First-principles data

When Cd5 Se4 Te1 (C2/m) is calculated with PET-OMAD-S (machine-learned potential), the cell volume V is 466.5 Å³, the number of formula units Z is 2 and the volume per atom is 23.32 Å³.
We ran DFT (PBEsol) on Bi1 O4 Sb1 (Cmmm) and found that its unit cell volume is 171.6 Å³ and its number of atoms in the cell is 12.
We ran HSE06 hybrid DFT on Ag1 Cs2 Se4 Ta1 (Fddd) and found that its volume of the conventional unit cell (64 atoms) is 2380 Å³.
We ran r2SCAN meta-GGA on Al2 Ba3 La1 O8 (P2/c) and found that its volume of the unit cell is 468.7 Å³ and its number of atoms in the cell is 28.
We ran PET-OMat-S (machine-learned potential) on Al1 Bi2 Ga1 (P3m1) and found that its volume of the unit cell is 135.2 Å³ and its number of formula units Z is 1.
We ran PET-OMat-S (machine-learned potential) on S1 Sn3 Te2 (I4/mmm) and found that its unit cell volume (12 atoms) is 363.7 Å³.
When Ag1 Br3 I1 Na3 (Pm-3m) is calculated with PBE0, the conventional cell volume is 223.1 Å³ and the number of formula units Z is 1.
We ran r2SCAN+rVV10 on CaFe2O4-type SrY2O4 and found that its unit cell volume is 405.4 Å³, its number of formula units Z is 4 and its volume per atom is 14.48 Å³.
We ran DFT (PBEsol) on C2 Si1 W1 (P3m1) and found that its cell volume V is 91.80 Å³ and its number of atoms in the cell is 8.
We ran DFT (PBE) on Co1 Fe1 Pd2 (Pmm2) and found that its cell volume V (Z = 1) is 54.47 Å³ and its volume per atom is 13.62 Å³.
When La2 O3 (P-4m2) is calculated with r2SCAN meta-GGA, the cell volume is 93.50 Å³ and the number of atoms in the cell is 5.
We ran r2SCAN meta-GGA on ordered ZnTe0.5Se0.5 (P-4m2) and found that its unit cell volume is 102.3 Å³, its number of atoms in the cell is 4 and its volume per atom is 25.59 Å³.
When Ga1 Ir3 Si1 Y1 (P-6m2) is calculated with r2SCAN meta-GGA, the unit-cell volume (6 atoms) is 99.30 Å³.
When In4Sb2STe8 (C2/m) is calculated with r2SCAN+rVV10, the cell volume is 934.7 Å³ and the number of atoms in the cell is 30.
When B4 Ga1 N3 Sb2 (R3m) is calculated with PET-MAD-S 1.6 (machine-learned potential), the cell volume (hexagonal axes) is 363.2 Å³ and the number of atoms in the cell is 30.
We ran r2SCANh on Be1 Hg2 Mg1 Te4 (I-42m) and found that its unit cell volume is 497.7 Å³ and its number of formula units Z is 2.
When In1 N1 Ni2 Sc1 (P4/mmm) is calculated with r2SCAN meta-GGA, the unit-cell volume is 67.95 Å³, the number of formula units Z is 1 and the volume per atom is 13.59 Å³.
We ran r2SCAN+U on F4 Mo1 Tl1 (C2/c) and found that its unit-cell volume is 395.0 Å³ and its number of formula units Z is 4.
When YPt3As (I4mm) is calculated with DFT (PBEsol), the volume of the unit cell is 179.3 Å³ and the number of atoms in the cell is 10.
We ran DFT-LDA on N2 Te1 (Fd-3m) and found that its unit cell volume (24 atoms) is 612.7 Å³.
When cubic antiperovskite Mn3CuN is calculated with r2SCAN meta-GGA (remark: not the ground state), the cell volume V is 60.95 Å³ and the number of atoms in the cell is 5.
When H4 Pd1 Rb2 (P4_2/mnm) is calculated with DFT (PBEsol), the cell volume V (14 atoms) is 285.9 Å³.
We ran r2SCAN meta-GGA on Au2In2Sn (P63/mmc) and found that its volume of the conventional unit cell (10 atoms) is 233.8 Å³.
When Co3 Hf1 Ta2 Zn6 (Cmm2) is calculated with PET-OMat-S (machine-learned potential), the unit cell volume is 351.6 Å³ and the number of atoms in the cell is 24.